Computed values

monolayer PdS2 on 1T-TaSe2 was studied in r2SCAN+rVV10, where its unrelaxed separation energy per unit area equals 0.281 J/m2, its height of the monolayer above the substrate surface equals 3.165 Å and its work function Φ of the contact equals 4.834 eV. a HfN(100) contact to ML GaS was studied in r2SCAN+rVV10 (remark: the sheet didn't stay whole), where its unrelaxed separation energy per unit area equals 1.911 J/m2, its height of the monolayer above the substrate surface equals 2.694 Å, its work function Φ of the contact equals 2.247 eV and its vacuum level shift on adding the 2D layer equals 1.826 eV. Within r2SCAN+rVV10, an Au(100) contact to ML HfS2 is found to have an unrelaxed separation energy per unit area of 0.631 J/m2, a height of the monolayer above the substrate surface of 2.632 Å, a work function Φ of the contact of 5.170 eV and a vacuum level shift on adding the 2D layer of -0.037 eV. Within r2SCAN+rVV10, monolayer MoSi2N4 on Cd(0001) is found to have an unrelaxed separation energy per unit area of 0.399 J/m2, a height of the monolayer above the substrate surface of 3.315 Å, a work function Φ of the contact of 3.920 eV and a vacuum level shift on adding the 2D layer of -0.373 eV. a NbC(100) contact to ML MoS2 was studied in r2SCAN+rVV10, where its unrelaxed separation energy per unit area equals 0.739 J/m2, its height of the monolayer above the substrate surface equals 2.95 Å, its work function Φ of the contact equals 3.70 eV and its vacuum level shift on adding the 2D layer equals 0.721 eV. Within r2SCAN+rVV10, a RuAl(110) contact to ML PtSe2 (remark: the sheet didn't stay whole) is found to have an unrelaxed separation energy per unit area of 1.81 J/m2, a height of the monolayer above the substrate surface of 2.30 Å, a work function Φ of the contact of 4.84 eV and a vacuum level shift on adding the 2D layer of 0.195 eV. a TiSe2 contact to ML ZrSe3 was studied in r2SCAN+rVV10, where its unrelaxed separation energy per unit area equals 0.276 J/m2, its height of the monolayer above the substrate surface equals 3.43 Å, its work function Φ of the contact equals 5.53 eV and its vacuum level shift on adding the 2D layer equals -0.174 eV. Within r2SCAN+rVV10, an Ir(100) contact to ML GaTe is found to have an unrelaxed separation energy per unit area of 1.611 J/m2, a height of the monolayer above the substrate surface of 2.378 Å, a work function Φ of the contact of 5.742 eV and a vacuum level shift on adding the 2D layer of -1.318 eV.